La2YMgC in P4/mmm by r2SCAN meta-GGA → ε$_2$ at 3 eV excluding the intraband (Drude) term 6.5, ε$_2$ at 5 eV excluding the intraband (Drude) term 4.8